DFT results

a-Sc<sub>2</sub>O<sub>3</sub>, F<sub>i</sub>, mean across sites; DFT-HSE06 (remark: this method missed its lab check; a learned potential made the glass); vertical transition level (0 → -1) relative to the valence band maximum: 2.79 eV; vertical (Franck–Condon) 0 → -1 transition level below the CBM: 2.69 eV
a-TiO<sub>2</sub>, Ba<sub>Ti</sub>, mean across sites; DFT-HSE06 (remark: this method missed its lab check; a learned potential made the glass; only 3 of 6 sites gave a value); vertical transition level (-2 → -1) relative to the valence band maximum: 0.09 eV; vertical (Franck–Condon) -2 → -1 transition level below the CBM: 4.15 eV
amorphous La2Hf2O7, Ru on Hf's site, mean over sites; DFT-HSE06 (remark: this method missed its lab check; a learned potential made the glass); vertical transition level (-2 → -1) relative to the valence band maximum: 2.30 eV; vertical (Franck–Condon) -2 → -1 transition level below the CBM: 3.03 eV
a-SnO<sub>2</sub>, Ge<sub>Sn</sub>, mean across sites; DFT-HSE06 (remark: this method missed its lab check; a learned potential made the glass; only 2 of 6 sites gave a value); vertical transition level (+1 → 0) relative to the valence band maximum: 2.46 eV; vertical (Franck–Condon) +1 → 0 transition level below the CBM: -0.17 eV; vertical transition level (-2 → -1) relative to the valence band maximum: 1.43 eV; vertical (Franck–Condon) -2 → -1 transition level below the CBM: 0.94 eV
a-TeO<sub>2</sub>, Mo<sub>Te</sub>, mean across sites; DFT-HSE06 (remark: this method missed its lab check; a learned potential made the glass); vertical transition level (+2 → +1) relative to the valence band maximum: 3.43 eV; vertical (Franck–Condon) +2 → +1 transition level below the CBM: 0.50 eV; vertical transition level (+1 → +2) relative to the valence band maximum: 0.74 eV; vertical (Franck–Condon) +1 → +2 transition level below the CBM: 3.18 eV; vertical transition level (0 → +1) relative to the valence band maximum: 1.01 eV; vertical (Franck–Condon) 0 → +1 transition level below the CBM: 2.92 eV
a-Nb<sub>2</sub>O<sub>5</sub>, holes trapped by the film itself, mean across sites; DFT-HSE06 (remark: this method missed its lab check; a learned potential made the glass); vertical transition level (+1 → 0) relative to the valence band maximum: 2.86 eV; vertical (Franck–Condon) +1 → 0 transition level below the CBM: 1.45 eV
amorphous HfO2, Mn on Hf's site, mean over sites; DFT-HSE06 (remark: this method missed its lab check; a learned potential made the glass); vertical transition level (-1 → -2) relative to the valence band maximum: 4.60 eV; vertical (Franck–Condon) -1 → -2 transition level below the CBM: 1.02 eV; vertical transition level (-2 → -1) relative to the valence band maximum: 1.21 eV; vertical (Franck–Condon) -2 → -1 transition level below the CBM: 4.40 eV
amorphous AlN, Au on Al's site, mean over sites; DFT-HSE06 (remark: this method missed its lab check in oxides; a learned potential made the glass); vertical transition level (-1 → -2) relative to the valence band maximum: 2.70 eV; vertical (Franck–Condon) -1 → -2 transition level below the CBM: 0.84 eV; vertical transition level (-2 → -1) relative to the valence band maximum: 1.11 eV; vertical (Franck–Condon) -2 → -1 transition level below the CBM: 2.43 eV
a-La<sub>2</sub>O<sub>3</sub>, Sc<sub>La</sub>, mean across sites; DFT-HSE06 (remark: this method missed its lab check; a learned potential made the glass); vertical transition level (+1 → 0) relative to the valence band maximum: 2.18 eV; vertical (Franck–Condon) +1 → 0 transition level below the CBM: 2.58 eV
amorphous HfSiO4, Cr on Si's site, mean over sites; DFT-HSE06 (remark: this method missed its lab check; a learned potential made the glass); vertical transition level (+2 → +1) relative to the valence band maximum: 1.66 eV; vertical (Franck–Condon) +2 → +1 transition level below the CBM: 4.28 eV; vertical transition level (+1 → 0) relative to the valence band maximum: 2.48 eV; vertical (Franck–Condon) +1 → 0 transition level below the CBM: 3.46 eV; vertical transition level (0 → -1) relative to the valence band maximum: 4.77 eV; vertical (Franck–Condon) 0 → -1 transition level below the CBM: 1.17 eV
a-LaAlO<sub>3</sub>, W<sub>Al</sub>, mean across sites; DFT-HSE06 (remark: this method missed its lab check; a learned potential made the glass); vertical transition level (+3 → +2) relative to the valence band maximum: 4.00 eV; vertical (Franck–Condon) +3 → +2 transition level below the CBM: 1.27 eV; vertical transition level (+2 → +3) relative to the valence band maximum: 1.11 eV; vertical (Franck–Condon) +2 → +3 transition level below the CBM: 4.16 eV; vertical transition level (+2 → +1) relative to the valence band maximum: 4.56 eV; vertical (Franck–Condon) +2 → +1 transition level below the CBM: 0.71 eV
amorphous Hf2Si2O5N2, interstitial Ag, mean over sites; DFT-HSE06 (remark: this method missed its lab check in oxides; a learned potential made the glass); vertical transition level (0 → +1) relative to the valence band maximum: 2.07 eV; vertical (Franck–Condon) 0 → +1 transition level below the CBM: 2.31 eV; vertical transition level (0 → -1) relative to the valence band maximum: 4.18 eV; vertical (Franck–Condon) 0 → -1 transition level below the CBM: 0.23 eV; vertical transition level (-1 → 0) relative to the valence band maximum: 2.20 eV; vertical (Franck–Condon) -1 → 0 transition level below the CBM: 2.19 eV